Computed values

compound, symmetry, method, states at the Fermi level [per eV per atom]
Rh5Ge7, I4mm, DFT (r2SCAN), 0.44
Fe3Si4, C2/m, DFT (r2SCAN), 0.31
BaNi6P2, P4/mmm, DFT (r2SCAN), 0.90
Hf5AuSb3, P6_3/mcm, DFT (r2SCAN), 0.37
Y2Zn2GeSi, Pmmn, DFT (r2SCAN), 0.44
Rh3PdSb2, Pmc21, DFT (r2SCAN), 0.29
Ba2MgAu4Si3, P-4m2, DFT (r2SCAN), 0.35
VTeSe, P-1, r2SCAN+rVV10, 0.32
LaFeBC, P4/nmm, DFT (r2SCAN), 0.31
Eu2Sc2Ge2O, I4/mmm, DFT (r2SCAN), 0.17
Mo9Se11, P6_3/m, DFT (r2SCAN), 0.45
CaNi12B6, R-3m, DFT (r2SCAN), 0.45
Mn2Zn, Cmcm, DFT (r2SCAN), 0.56
Ti6VZn5, Cmmm, DFT (r2SCAN), 0.49
Y3Ni2Cu9, Immm, DFT (r2SCAN), 0.46
Ca4Al2N, I41/amd, DFT (r2SCAN), 0.27
Co2Pt3Cu, P4/mmm, DFT (r2SCAN), 0.66
LaMg3Rh8, R3m, DFT (r2SCAN), 0.83
MgZn2In, P4/mmm, DFT (r2SCAN), 0.30
scandium monosulfide, P6_3/mmc, DFT (r2SCAN), 0.54
copper aluminate spinel, -, DFT (r2SCAN), 0.068
Sr2LaPt, P4/nmm, DFT (r2SCAN), 0.69
WNi14Zn, P4/mmm, DFT (r2SCAN), 0.92
Sr2Pd3AgIn4, P-4m2, DFT (r2SCAN), 0.49